Simulation summary

## RhIn2 (Pnma, No. 62)
PET-OMat-S (machine-learned potential) results
remark: doubtful: it relaxed to a cell whose proportions differ from the given one's by over 8%
unit cell volume (Z = 4): 240.8 Å³
volume per atom: 20.07 Å³

## Ga4As3P (P-43m, No. 215)
GGA-PBEsol results
unit cell volume: 175.9 Å³
number of formula units Z: 1
volume per atom: 21.99 Å³

## CaMoF6 (R-3)
r2SCAN+U results
cell volume V (hexagonal axes): 391.2 Å³
number of atoms in the cell: 24

## half-Heusler NiScSb (F-43m)
PET-OMat-S (machine-learned potential) results
volume of the conventional unit cell: 227.3 Å³
number of formula units Z: 4

## Ba4NiSbO8 (Cmmm, No. 65)
r²SCAN results
unit cell volume (Z = 2): 434.6 Å³

## La8YMg2 (C2/m, No. 12)
r²SCAN results
cell volume V: 786.9 Å³
number of formula units Z: 2

## ZrGeO4 (I4_1/amd, No. 141)
rigid-ion Morse (force field) results
unit cell volume (Z = 4): 283.5 Å³

## Ag4SnSiS6 (Cm, No. 8)
PET-OMat-S (machine-learned potential) results
unit cell volume: 560.7 Å³
number of formula units Z: 2

## LiPdF3 (Immm, No. 71)
r²SCAN results
cell volume V (20 atoms): 246.6 Å³

## ZrTi2O2 (Cmmm, No. 65)
r²SCAN results
unit-cell volume (10 atoms): 122.4 Å³

## Sc6Bi3Sb2Te (C2/m)
r2SCAN+rVV10 results
cell volume (Z = 2): 622.6 Å³
volume per atom: 25.94 Å³

## MgCdCo4O8 (F-43m, No. 216)
CHGNet 0.3.0 (machine-learned potential) results
cell volume: 585.1 Å³
number of formula units Z: 4
volume per atom: 10.45 Å³